With r²SCAN+D3(BJ), we obtain for rhombohedral Rb3WO3F3 in R3 (lattice fixed to that of K3WO3F3) (remark: without LO-TO splitting) an ω_max(Γ) of 952 cm^-1. Calculations on hexagonal Cu2Au3Zn3 in P-62m with DFT-r2SCAN yield a ΔH_f of -0.1 eV atom⁻¹. Calculations on filled skutterudite BaRu4P12 with DFT-HSE06 yield a calculated band-gap energy of 0.0 eV. Calculations on Ca2CuZn3Ga4 in P-4m2 with DFT-r2SCAN yield a V/N of 18 Å^3/atom. With r²SCAN+rVV10, we obtain for tetragonal Fe4Te3S in P4mm a hull distance of 3 meV/atom, a cohesion energy of 3.99 eV atom⁻¹, a mass per unit volume of 5.68 g/cm³ and a ΔH_f (incl. SOC) of -0.200 eV atom⁻¹. Calculations on Mg on the Sc site in rhombohedral Sc6TeO12 in R-3 (growth conditions most conducive to defect formation) with r²SCAN with HSE06 band edges (remark: further charges may be stable) yield a formation energy in the +1 charge state with the Fermi level at the valence band maximum of 0.80 eV, a formation energy in the 0 charge state with the Fermi level at the valence band maximum of 1.77 eV and a formation energy in the -1 charge state with the Fermi level at the valence band maximum of 2.95 eV. With r²SCAN+rVV10, we obtain for Mn5TeCl9 in P21212 a maximum local moment m_max of 4.42 Bohr magnetons and a saturation magnetization of 0.00 T. With DFT-HSE06, we obtain for trigonal NaRaCuF6 in P312 a calculated band-gap energy of 4.2 eV. With r²SCAN+rVV10, we obtain for orthorhombic Ba5In4Te4S7 in Imm2 a stiffness coefficient c11 of 77.5 GPa, a stiffness coefficient c12 of 26.4 GPa, a stiffness coefficient c13 of 24.8 GPa, a stiffness coefficient c22 of 54.9 GPa, a stiffness coefficient c23 of 22.4 GPa and a stiffness coefficient c33 of 55.2 GPa. Calculations on tetragonal Ca2P in I4/mmm with r²SCAN+rVV10 yield a P 3p orbital occupancy per atom of 5.0 and an occupied P 3p band centre relative to E_F of -2.79 eV. Calculations on rhombohedral CdZr2N in R-3m with DFT (LDA) yield a calculated band-gap energy of 0.0 eV. Calculations on the (110) face of cubic Ir3Ge7 in Im-3m with DFT-r2SCAN yield a γ_surf of 1.2 J m-2. Calculations on rhombohedral Ba2Mg15Al2 in R-3m with DFT-r2SCAN yield a N(E_F) of 0.32 per eV per atom. With r²SCAN+rVV10, we obtain for monoclinic hafnium oxide (10-1) on top of monoclinic lanthanum oxyorthosilicate (100), lattice match 2 a work of separation per unit area of 1.58 J m-2, a shortest nearest-neighbour distance across the interface of 1.67 Å and an interface dipole (ID) of 1.28 eV. With DFT-r2SCAN, we obtain for rhombohedral Mg2Rh3Sn2 in R-3m an unscreened intraband plasma energy of 4.96 eV, an unscreened plasma energy (minimum over polarisation directions) of 3.31 eV, a lowest plasmon energy of 15.85 eV, a plasmonic FOM (−Re ε/Im ε) at 633 nm of 0.31, an opaque-surface solar absorptance α_sol of 42 % and a visible light transmittance of a 10 nm film of 34 %. Calculations on the (013) face of orthorhombic Ca2Pd2Zn in Immm with DFT-r2SCAN yield a WF of 3.2 eV. Calculations on trigonal HfTeSe in P3m1 with r²SCAN+rVV10 yield a selenium electric field gradient (V_zz) of 0.63 ×10²¹ V/m² and an EFG asymmetry parameter η at the Se site of 0.00. Calculations on orthorhombic NaIn(SeO3)2 in Pnma with DFT-r2SCAN yield a hull distance of 0.0 meV/atom, a cohesion energy of 3.90 eV atom⁻¹ and a mass per unit volume of 4.47 g/cm³. Calculations on tetragonal ScCr4C4 in I4/m with PBEsol+DMFT yield a largest persistent d-electron local moment in the paramagnet of 0.268 Bohr magnetons, a largest equal-time local magnetic moment of any d shell of 1.870 Bohr magnetons and a QP mass enhancement of 1.267. With MACE-MPA-0 (machine-learned potential), we obtain for Mg3AuIn2 in P4/mmm a c44 of 15.68 GPa, a Voigt-Reuss-Hill Poisson ratio ν_VRH of 0.352, an aggregate compressional wave velocity V_P of 3.125 km/s, a transverse wave speed c_T in a polycrystalline solid of 1.495 km/s and a Debye temperature (elastic) of 179.6 K. With DFT-r2SCAN, we obtain for trigonal BaUZrO6 in P-31c an O NQCC (absolute value) of 0.642 MHz and a highest zero-field quadrupole resonance frequency of the O nuclei of 0.184 MHz. With HSE06+SOC, we obtain for HgCdTe2 in Cm a smallest principal value of intrinsic σ/τ at room temperature of 0.00015 ×10¹⁸ per Ω m s, a smallest principal value of intrinsic σ/τ at 600 K of 0.034 ×10¹⁸ per Ω m s and a smallest principal value of intrinsic σ/τ at 900 K of 0.25 ×10¹⁸ per Ω m s. With DFT-r2SCAN, we obtain for orthorhombic Y2NiGaGe5 in Amm2 a mass per unit volume of 6.43 g/cm³, an E_compound − E_competing phases of 35 meV/atom, a cohesion energy of 4.45 eV atom⁻¹ and a density of states at the Fermi energy of 0.36 per eV per atom. With DFT-PBEsol, we obtain for monoclinic Rb3KHg2Pb2 in Pm a lowest ω_opt(Γ) (< 0 if imaginary) of 26.97 cm^-1.